* K3BS3 (space group P2_1/c): r2SCAN and r2SCAN+rVV10 highest LO frequency of the IR-active modes 843 cm⁻¹
* ordered Cs0.5Li0.5Br (space group P4/nmm): r2SCAN and r2SCAN+rVV10 highest LO frequency of the IR-active modes 374 cm⁻¹
* β-CuB4O7: r2SCAN and HSE06 highest LO frequency of the IR-active modes 1326 cm⁻¹
* LiGeNbO5 (space group Pnma): r2SCAN highest LO frequency of the IR-active modes 980 cm⁻¹
* tetragonal AuCsBr3 perovskite: r2SCAN and r2SCAN+rVV10 highest LO frequency of the IR-active modes 240 cm⁻¹
* La3YS6 (space group R-3): r2SCAN and r2SCAN+rVV10 highest LO frequency of the IR-active modes 338 cm⁻¹
* ReTe2 (space group P-1): r2SCAN and r2SCAN+rVV10 highest LO frequency of the IR-active modes 251 cm⁻¹
* Zr3TiS8 (space group R-3m): r2SCAN and r2SCAN+rVV10 highest LO frequency of the IR-active modes 359 cm⁻¹